DFT results

## cubic PdAuZnIn in F$\bar{4}$3m, no. 216
r²SCAN results
electron occupation of the 4d subshell per palladium atom: 9.5
DOS-weighted average of E − E$_{F}$ over occupied Pd 4d states: -3.13 eV
electron occupation of the 5d subshell per gold atom: 9.7
DOS-weighted average of E − E$_{F}$ over occupied Au 5d states: -5.36 eV
electron occupation of the 3d subshell per zinc atom: 10
DOS-weighted average of E − E$_{F}$ over occupied Zn 3d states: -7.80 eV